First-principles data

Calculations on the In$_{0.8125}$Al$_{0.1875}$As–In$_{0.6875}$Al$_{0.3125}$As$_{0.9375}$Sb$_{0.0625}$ heterointerface (substrate: In$_{0.875}$Al$_{0.125}$As(001)) with HSE06+SOC yield a conduction-band offset (In$_{0.6875}$Al$_{0.3125}$As$_{0.9375}$Sb$_{0.0625}$ minus In$_{0.8125}$Al$_{0.1875}$As) of 0.141 eV, a valence-band offset (In$_{0.8125}$Al$_{0.1875}$As minus In$_{0.6875}$Al$_{0.3125}$As$_{0.9375}$Sb$_{0.0625}$) of -0.0572 eV, a calculated bandgap of In$_{0.8125}$Al$_{0.1875}$As of 0.676 eV and a calculated bandgap of In$_{0.6875}$Al$_{0.3125}$As$_{0.9375}$Sb$_{0.0625}$ of 0.760 eV.